Simulation summary

orthorhombic CdSi2As3I (Ama2, orthorhombic) by r²SCAN+rVV10 -> cell volume V 681.2 Å³, number of atoms in the cell 28
mullite-type Bi2Ga4O9 by BEEF-vdW -> cell volume V (30 atoms) 414.6 Å³
monoclinic TlMg5Cd2InSe8 (P2/m, monoclinic) by DFT-r2SCAN -> cell volume V 944.5 Å³, number of atoms in the cell 34
L-SbOF (Pnma) by PBEsol+D3 -> cell volume V 187.4 Å³, number of atoms in the cell 12, volume per atom 15.62 Å³
tetragonal Ba4PbSn5O15 (P4/mmm, tetragonal) by PET-OMAD-S (machine-learned potential) -> cell volume V (25 atoms) 348.6 Å³
tetragonal CoFeN2 (P-4m2, tetragonal) by DFT-PBEsol -> cell volume V (Z = 1) 36.81 Å³
tetragonal CaTi2Ir3 (P4/mmm, tetragonal) by DFT-r2SCAN -> cell volume V (Z = 1) 99.29 Å³
monoclinic TlPbPO4 (P21/m, monoclinic) by r²SCAN+rVV10 -> cell volume V (Z = 2) 249.2 Å³, volume per atom 17.80 Å³
triclinic Ca3CTe (P-1, triclinic) by DFT-r2SCAN -> cell volume V (75 atoms) 2290 Å³
trigonal Al3N2As (P3m1, trigonal) by DFT-PBE -> cell volume V 83.37 Å³, number of formula units Z 1
monoclinic As2Se3 (P21/c, monoclinic) by r²SCAN+D3(BJ) -> cell volume V (Z = 4) 523.4 Å³
Ru2CuAl6 (C2/c) by PET-OMat-S (machine-learned potential) -> cell volume V (36 atoms) 602.5 Å³
Bi2Pt2O7 (Fd-3m) by DFT-HSE06 -> cell volume V 1116 Å³, number of formula units Z 8, volume per atom 12.68 Å³
orthorhombic HfPb2GeO8 (Cmmm, orthorhombic) by r²SCAN+rVV10 -> cell volume V (Z = 2) 295.6 Å³
tetragonal AgCuSn (I4mm, tetragonal) by DFT-PBEsol -> cell volume V (Z = 2) 103.5 Å³
tetragonal ScTaPd6 (P4/mmm, tetragonal) by DFT-PBEsol -> cell volume V 120.9 Å³, number of atoms in the cell 8, volume per atom 15.11 Å³
ScAgZn4 (P63mc) by DFT-r2SCAN -> cell volume V 189.1 Å³, number of atoms in the cell 12
monoclinic Rb2BaO2 (P21/c, monoclinic) by r²SCAN+rVV10 -> cell volume V 501.6 Å³, number of formula units Z 4
FeTaTe4 (P2/m) by rev-vdW-DF2 -> cell volume V 154.2 Å³, number of atoms in the cell 6
orthorhombic NbZr2TiN2 (Amm2, orthorhombic) by PET-OMat-S (machine-learned potential) -> cell volume V 176.1 Å³, number of formula units Z 2, volume per atom 14.67 Å³
BeCdSnSiP4 (I-4) by vdW-DF3-opt1 -> cell volume V (Z = 2) 329.3 Å³, volume per atom 20.58 Å³
tetragonal NiCuAlIn (I4/mmm, tetragonal) by DFT-PBE -> cell volume V 234.1 Å³, number of atoms in the cell 16
orthorhombic ZrTiSi4 (Amm2, orthorhombic) by PET-OMat-S (machine-learned potential) -> cell volume V (12 atoms) 187.3 Å³
Li2FeS2 (P21/m) by DFT-r2SCAN -> cell volume V 164.1 Å³, number of formula units Z 2, volume per atom 16.41 Å³
YZnAl (P-62m) by MACE-MPA-0 (machine-learned potential) -> cell volume V 183.6 Å³, number of atoms in the cell 9
rhombohedral V2NbMoC3 (R3m, rhombohedral) by DFT-r2SCAN -> cell volume V (hexagonal axes, 21 atoms) 227.2 Å³
CsPt2Al (I-42d) by DFT-r2SCAN -> cell volume V (16 atoms) 437.3 Å³
CaF2-type NiSi2 by DFT-PBEsol -> cell volume V 156.5 Å³, number of formula units Z 4
TaNbN2 (P-6m2) by DFT-r2SCAN -> cell volume V 43.28 Å³, number of formula units Z 1
monoclinic LiScGe2O6 (P21/c, monoclinic) by DFT-r2SCAN -> cell volume V 470.0 Å³, number of atoms in the cell 40, volume per atom 11.75 Å³
rhombohedral HfTi4N5 (R-3m, rhombohedral) by DFT-PBE -> cell volume V (hexagonal axes, 30 atoms) 301.2 Å³
BeCdSe2 (Pmc21) by DFT-PBEsol -> cell volume V (8 atoms) 174.8 Å³, volume per atom 21.85 Å³